Simulation summary

PBEsol run on ZnGa3 (I4/mmm) finished: volume of the conventional unit cell (Z = 2) = 134.6 Å³
r2SCAN+rVV10 run on La5Np2S12 (C2/m) finished: volume of the conventional unit cell (38 atoms) = 1042 Å³
PET-OMAD-S (machine-learned potential) run on KRbFBr (Pmmm) finished: volume of the conventional unit cell = 106.1 Å³, number of atoms in the cell = 4
PBE run on Li3Ag (P63/mmc) finished: volume of the conventional unit cell = 136.4 Å³, number of formula units Z = 2
r2SCAN run on EuLu2ZnAl2 (I4/mmm) finished: volume of the conventional unit cell = 550.6 Å³, number of formula units Z = 4
r2SCAN run on PdPtNi2Ge2 (P21/m) finished: volume of the conventional unit cell = 162.5 Å³, number of formula units Z = 2
PET-OMat-S (machine-learned potential) run on WTiSi2 (Imm2) finished: volume of the conventional unit cell (8 atoms) = 118.2 Å³
r2SCAN run on Gd3(SeO3)4F (P63mc) finished: volume of the conventional unit cell (40 atoms) = 655.6 Å³
PET-OMAD-S (machine-learned potential) run on In4Al3P6As (R3m) finished: volume of the conventional unit cell (hexagonal axes, Z = 3) = 989.9 Å³
PBE run on InAlAsBi (R3m) finished: volume of the conventional unit cell (hexagonal axes) = 375.8 Å³, number of formula units Z = 3
LDA run on AgCuAl (P3m1) finished: volume of the conventional unit cell (Z = 1) = 42.28 Å³, volume per atom = 14.09 Å³
PET-OMat-S (machine-learned potential) run on MgSnN2 (P3m1) finished: volume of the conventional unit cell = 57.82 Å³, number of atoms in the cell = 4, volume per atom = 14.46 Å³